First-principles data

According to PBEsol+DMFT, L12 TiPd3 (No. 221) (under biaxial strain of -3% in the (111) plane) has a highest long-lived on-site d-electron moment in the paramagnetic (PM) phase of 0.170 μ_B, a largest instantaneous d-electron local moment of 1.598 μ_B and a quasiparticle mass enhancement of 1.205.

According to PBEsol+DMFT, tetragonal TaVSi2As2 (No. 99) (under biaxial strain of +1.2% in the (110) plane) has a highest long-lived on-site d-electron moment in the paramagnetic (PM) phase of 0.144 μ_B, a largest instantaneous d-electron local moment of 1.809 μ_B and a quasiparticle mass enhancement of 1.107.

At the PBEsol+DMFT level, tetragonal LaRu2Sb2 (No. 139) shows a highest long-lived on-site d-electron moment in the paramagnetic (PM) phase of 0.058 μ_B, a largest instantaneous d-electron local moment of 1.443 μ_B and a quasiparticle mass enhancement of 1.107.

According to PBEsol+DMFT, the (10-11) surface of rhombohedral NiSnO3 (No. 148) (8.6-Å-thick slab) has a highest long-lived on-site d-electron moment in the paramagnetic (PM) phase of 1.887 μ_B and a largest instantaneous d-electron local moment of 1.919 μ_B.

According to PBEsol+DMFT, orthorhombic CaRuSi3 (No. 65) has a highest long-lived on-site d-electron moment in the paramagnetic (PM) phase of 0.095 μ_B, a largest instantaneous d-electron local moment of 1.381 μ_B and a quasiparticle mass enhancement of 1.059.

According to PBEsol+DMFT, a neutral missing nitrogen atom (v_{N}) (next to 6 Ti) in rhombohedral CrTi2NbN4 (No. 160) (supercell of 32 atoms) has a highest long-lived on-site d-electron moment in the paramagnetic (PM) phase of 2.570 μ_B and a largest instantaneous d-electron local moment of 2.862 μ_B.

According to PBEsol+DMFT, monoclinic ordered TiTe1.25S0.75 (No. 8) (in the unit cell of Hf4Te5S3) has a highest long-lived on-site d-electron moment in the paramagnetic (PM) phase of 0.074 μ_B, a largest instantaneous d-electron local moment of 1.501 μ_B and a quasiparticle mass enhancement of 1.144.

According to PBEsol+DMFT, a neutral Mn-on-Ge antisite in Mn2NiGe (P4/mmm) (32-atom cell) has a highest long-lived on-site d-electron moment in the paramagnetic (PM) phase of 3.541 μ_B and a largest instantaneous d-electron local moment of 3.708 μ_B.

According to PBEsol+DMFT, the (100) surface of Pt4Ni5 (I4/mmm) (11.7 Å film) has a highest long-lived on-site d-electron moment in the paramagnetic (PM) phase of 0.749 μ_B and a largest instantaneous d-electron local moment of 1.069 μ_B.

At the PBEsol+DMFT level, the (001) surface of orthorhombic Mg5MnPt6 (No. 71) (12.4-Å-thick slab) shows a highest long-lived on-site d-electron moment in the paramagnetic (PM) phase of 3.894 μ_B and a largest instantaneous d-electron local moment of 3.990 μ_B.

At the PBEsol+DMFT level, L12 NbRu3 (Pm-3m) (+2.4% uniaxial strain along [110], other dimensions held) shows a highest long-lived on-site d-electron moment in the paramagnetic (PM) phase of 0.176 μ_B, a largest instantaneous d-electron local moment of 1.706 μ_B and a quasiparticle mass enhancement of 1.227.

At the PBEsol+DMFT level, tetragonal CrCo2Ge (No. 123) (under biaxial strain of -0.8% in the (110) plane) shows a highest long-lived on-site d-electron moment in the paramagnetic (PM) phase of 2.908 μ_B and a largest instantaneous d-electron local moment of 3.292 μ_B.

At the PBEsol+DMFT level, orthorhombic TiNb2Si6 (No. 21) shows a highest long-lived on-site d-electron moment in the paramagnetic (PM) phase of 0.054 μ_B, a largest instantaneous d-electron local moment of 1.713 μ_B and a quasiparticle mass enhancement of 1.074.

According to PBEsol+DMFT, SrNiSO6 (P312) has a highest long-lived on-site d-electron moment in the paramagnetic (PM) phase of 0.017 μ_B and a largest instantaneous d-electron local moment of 1.173 μ_B.

According to PBEsol+DMFT, Cu2CrGeSe4 (I-42m) (-3% biaxial strain in the (001) plane) has a highest long-lived on-site d-electron moment in the paramagnetic (PM) phase of 4.117 μ_B and a largest instantaneous d-electron local moment of 4.238 μ_B.

At the PBEsol+DMFT level, monoclinic Ru6Al2GaB6 (No. 12) shows a highest long-lived on-site d-electron moment in the paramagnetic (PM) phase of 0.068 μ_B, a largest instantaneous d-electron local moment of 1.483 μ_B and a quasiparticle mass enhancement of 1.112.